First-principles data

* VPd (space group P4/nmm), (001) surface, 11.9 Å film: HISS work function 5.20 eV
* Y₂MgFeC (space group P4/mmm), (1 1 0) slab, terminated by 2 Y, with MgFeC beneath: r²SCAN work function 3.16 eV
* Sc₂Co₃Si (space group P6₃/mmc), (101̄0) slab, no spin: PBEsol work function 3.62 eV
* La₂Pd₃AlSi₄ (space group P4̄m2), (0 0 1) slab, terminated by a half-occupied layer of La, with Si beneath: r²SCAN work function 2.30 eV
* ScMn₆Sn₆ (space group P6/mmm), (0001) slab, terminated by 2 Sn, with Sn beneath: r²SCAN work function 4.57 eV
* transjordanite (Ni₂P), (112̄1) slab, terminated by 2 P, with 2 Ni beneath: r²SCAN work function 4.97 eV
* Ac₃Cu₄Si₄ (space group Pmmn), (0 0 1) slab: r²SCAN work function 2.33 eV
* MoMn₂Al, (110)-oriented slab, about 8 Å thick, with In for the outermost Al: PBEsol work function 4.58 eV
* Sc₄Rh₃Ir (space group I4/mmm), (1 0 0) slab: r²SCAN work function 4.05 eV
* NaFe₄As₂ (space group R3̄m), (0001) slab: r²SCAN work function 1.77 eV
* Nb₂Co₇ (space group Fmmm), (0 0 1) slab, terminated by 2 Co, with Nb beneath: r²SCAN work function 4.71 eV
* AgCu₄Al₃ (space group P3m1), (112̄0) slab, 6.8 Å film: HSE06 work function 4.29 eV
* BaMg12 (space group I4/mmm), (100) surface, ending in BaMg4 over Mg: r²SCAN work function 3.33 eV
* Mo₃B₂ (space group P4/mbm), (3 0 1) slab: r²SCAN work function 4.50 eV
* V₂MnRu₃ (space group P4/mmm), (1 0 1) slab, 5.7 Å film: PBEsol (remark: not the ground state; doubtful) work function 4.22 eV
* V₃SiC (space group Cmcm), (0 0 1) slab, V-terminated, with C beneath: r²SCAN work function 4.11 eV
* NaTl (space group P63/mmc), (10-12) surface: r²SCAN+rVV10 work function 2.94 eV
* Co₃Cu (space group R3̄m), (112̄0) slab, 4.9 Å film: r²SCAN+rVV10 work function 4.56 eV
* NiAs-type NbS (space group P6₃/mmc), (101̄1) slab: r²SCAN work function 3.58 eV
* CrB-type NiB, (1 3 0) slab, no spin: r²SCAN work function 5.32 eV
* Hf₂N (space group P4₂/mnm), (1 0 1) slab: r²SCAN work function 3.29 eV
* BaLa₂O₂ (space group I4/mmm), (1 0 1) slab, 12.2 Å film: r²SCAN work function 2.27 eV
* Ge₃C (space group Imm2), (1 0 0) slab, 9.3 Å film: BEEF-vdW work function 4.84 eV
* Mo₂B₃ (space group Cmcm), (0 1 0) slab, Mo-terminated, with B beneath: r²SCAN work function 4.18 eV
* AuBe5-type ZrNi₅ (space group F4̄3m), (1 1 1) slab, terminated by a half-occupied layer of Ni, with 3 Ni beneath: r²SCAN work function 4.73 eV
* LiSc₃O₄ (space group I4/mmm), (1 0 5) slab: r²SCAN work function 2.59 eV
* RbEuS₂ (space group R3̄m), (101̄7) slab: r²SCAN work function 3.94 eV
* α-ThSi2-type CaSi₂, (0 0 1) slab, Si-terminated, with Si beneath: r²SCAN work function 5.10 eV
* delta-Ni₂Si, (2 1 0) slab, no spin: r²SCAN work function 5.03 eV; vs measured: Ni2Si (Pnma): work function = 4.94 eV
* Nb₄CrN₅ (space group I4/m), (1 0 0) slab, 10.3 Å film: r²SCAN+rVV10 work function 3.14 eV
* orthorhombic Ag₂Se, (0 0 1) slab, Se-terminated, with Ag beneath: r²SCAN work function 5.14 eV
* Fe₅CoAl₆ (space group P2/m), (0 1 1) slab, terminated by a half-occupied layer of Fe, with Al beneath: r²SCAN work function 4.15 eV